{"compound": "CsYCdSe3", "space_group": "Cmcm", "system": "gap: HSE06, wavelength: 589, thickness: 500", "method": "r2SCAN with spin-orbit coupling, by independent particles and with the shift to HSE06's gap, at 589 nm", "refractive index n at 589 nm with SOC (below the direct band gap)": 2.42, "birefringence Δn at 589 nm for a photon energy below the direct gap with spin-orbit coupling included": 0.168}